KSb(NO3)F3 [Pbca] by DFT (r2SCAN) → magnitude of the Sb quadrupole coupling constant 456 MHz, highest pure quadrupole resonance frequency of antimony 137 MHz, main component Vzz of the EFG tensor at N 0.66 ×10²¹ V/m², η of the EFG at N 0.48, magnitude of the N quadrupole coupling constant 0.327 MHz, highest pure quadrupole resonance frequency of nitrogen 0.284 MHz